Calculated properties

1. tetragonal Pd2Pt2CoNi (P4mm), (1+1) SL: LDA total magnetic moment per atom 0.65 μB per atom
2. Sr3InO (C2/m): r2SCAN+rVV10 total magnetic moment per atom 0.10 μB per atom